First-principles data

- orthorhombic TiNb3C4 (titanium niobium carbide) [Cmmm]: r2SCAN meta-GGA line resistivity at 8 nm linewidth and 300 K (square cross-section, r2SCAN with any spin-orbit coupling correction) 27.7 μΩ cm, Drude transport lifetime τtr at room temperature 5.2 fs, electrical resistivity due to phonon scattering at 77 K in the Ziman approximation, using r2SCAN with any correction for spin-orbit interaction 2.24 μΩ cm, plasma energy ħω_p (r2SCAN) 6.46 eV, r2SCAN phonon-limited temperature coefficient of resistivity α at room temperature with any correction for spin-orbit coupling 0.429 % per K, r2SCAN electrical resistivity anisotropy ratio (max/min, including any SOC correction) 1.00
- orthorhombic V3B4 (vanadium boride) [Immm]: r2SCAN meta-GGA line resistivity at 8 nm linewidth and 300 K (square cross-section, r2SCAN with any spin-orbit coupling correction) 18.4 μΩ cm, Drude relaxation time at room temperature (r2SCAN, with any spin-orbit correction) 19.5 fs, electrical resistivity due to phonon scattering at 77 K in the Ziman approximation, using r2SCAN with any correction for spin-orbit interaction 0.37 μΩ cm, unscreened free-carrier plasma energy (r2SCAN meta-GGA, any SOC correction included) 4.97 eV, r2SCAN phonon-limited temperature coefficient of resistivity α at room temperature with any correction for spin-orbit coupling 0.493 % per K, resistivity anisotropy ρ_max/ρ_min 1.31
- ScTi2N2 [C2/m], spin-orbit: if heavy: r2SCAN meta-GGA line resistivity at 8 nm linewidth and 300 K (square cross-section, r2SCAN with any spin-orbit coupling correction) 62.9 μΩ cm
- tetragonal Ba2NbO4 (barium niobium oxide) [P4/mmm], spin-orbit: if heavy: r2SCAN meta-GGA line resistivity at 8 nm linewidth and 300 K (square cross-section, r2SCAN with any spin-orbit coupling correction) 27.4 μΩ cm
- orthorhombic La2NiP (lanthanum nickel phosphide) [Cmcm]: r2SCAN meta-GGA line resistivity at 8 nm linewidth and 300 K (square cross-section, r2SCAN with any spin-orbit coupling correction) 56.9 μΩ cm, Drude relaxation time at room temperature (r2SCAN, with any spin-orbit correction) 10.1 fs, electrical resistivity due to phonon scattering at 77 K in the Ziman approximation, using r2SCAN with any correction for spin-orbit interaction 14.60 μΩ cm, unscreened free-carrier plasma energy (r2SCAN meta-GGA, any SOC correction included) 2.61 eV, r2SCAN phonon-limited temperature coefficient of resistivity α at room temperature with any correction for spin-orbit coupling 0.347 % per K, r2SCAN electrical resistivity anisotropy ratio (max/min, including any SOC correction) 13.37